Task: estimate the G₀W₀@r²SCAN (with r²SCAN's spin-orbit coupling added) result for trigonal GaGeO3 [P-31m, #162].
Answer: calculated direct QP gap (G₀W₀+SOC) 4.83 eV and calculated E_g,dir − E_g (G0W0+SOC) 0.07 eV

Q: What does G₀W₀@r²SCAN (with r²SCAN's spin-orbit coupling added) give for Ba2MoO5 [P1]?
A: The calculated direct QP gap (G₀W₀+SOC) is 5.19 eV and the calculated E_g,dir − E_g (G0W0+SOC) is 0.09 eV.

Q: What does G₀W₀@r²SCAN (with r²SCAN's spin-orbit coupling added) give for tetragonal I4KTl [I4mm, #107]?
A: The calculated direct QP gap (G₀W₀+SOC) is 2.58 eV and the calculated E_g,dir − E_g (G0W0+SOC) is 0.02 eV.

Task: estimate the G₀W₀@r²SCAN (with r²SCAN's spin-orbit coupling added) result for orthorhombic magnesium ditelluride (MgTe2) [Pnnm, #58].
Answer: calculated direct QP gap (G₀W₀+SOC) 1.80 eV and calculated E_g,dir − E_g (G0W0+SOC) 0.01 eV

Task: estimate the G₀W₀@r²SCAN (with r²SCAN's spin-orbit coupling added) result for wurtzite beryllium telluride.
Answer: calculated direct QP gap (G₀W₀+SOC) 3.86 eV and calculated E_g,dir − E_g (G0W0+SOC) 0.92 eV

Q: What does G₀W₀@r²SCAN (with r²SCAN's spin-orbit coupling added) give for sillenite bismuth silicon oxide?
A: The calculated direct QP gap (G₀W₀+SOC) is 3.77 eV and the calculated E_g,dir − E_g (G0W0+SOC) is 0.23 eV.

Q: What does G₀W₀@r²SCAN (with r²SCAN's spin-orbit coupling added) give for K2RuONCl5 [Pnma]?
A: The calculated direct QP gap (G₀W₀+SOC) is 4.30 eV and the calculated E_g,dir − E_g (G0W0+SOC) is 0.02 eV.

Task: estimate the G₀W₀@r²SCAN result for ScH3 [R-3c].
Answer: calculated direct QP gap (G₀W₀+SOC) 2.97 eV and calculated E_g,dir − E_g (G0W0+SOC) 0.00 eV